Simulation summary

We ran DFT (r2SCAN) on TiPdZnIn (space group F-43m) and found that its NN Pd–In separation is 2.77 Å, its NN Ti–Pd separation is 2.77 Å and its NN Ti–Zn separation is 2.77 Å.

We ran DFT (r2SCAN) on LaNiZn (space group C2/m) and found that its NN Ni–Zn separation is 2.46 Å and its NN La–Ni separation is 2.64 Å.